tetragonal Nb4GaB (space group P4/mcc, no. 124); DFT (PBEsol); volume of the conventional unit cell 180.6 Å³; number of atoms in the cell 12
tetragonal AgAu2O4 (space group I41/a, no. 88); DFT (r2SCAN); volume of the conventional unit cell (28 atoms) 363.2 Å³
rhombohedral Na2Co3I8 (space group R-3m, no. 166); r2SCAN+U; volume of the conventional unit cell (hexagonal axes, 39 atoms) 1338 Å³
orthorhombic CsOsNO3 (space group Pnma, no. 62); DFT (r2SCAN); volume of the conventional unit cell (Z = 4) 495.3 Å³
monoclinic lead pyroantimonate (Pb2Sb2O7) (space group C2/m, no. 12); hybrid DFT (HSE06); volume of the conventional unit cell (Z = 2) 404.6 Å³
hexagonal Pr2NCl (space group P63/mmc, no. 194); vdW-DF3-opt2; volume of the conventional unit cell (Z = 2) 165.4 Å³
tetragonal BaAgTeCl (space group P4/nmm, no. 129); r2SCAN+rVV10; volume of the conventional unit cell 228.8 Å³; number of formula units Z 2; volume per atom 28.60 Å³
rhombohedral Eu4Ir7Rh3B4 (space group R-3m, no. 166); PBE+U; volume of the conventional unit cell (hexagonal axes, Z = 3) 850.5 Å³; volume per atom 15.75 Å³